[rev-vdW-DF2] rhombohedral Pb₃ZnSnTe₅ (lead zinc tin telluride) (space group R3m): cell volume (hexagonal axes) = 987.9 Å³, number of atoms in the cell = 30
[DFT-r2SCAN] Ni6In2Sn4BiSb (space group P1): cell volume V (Z = 1) = 253.3 Å³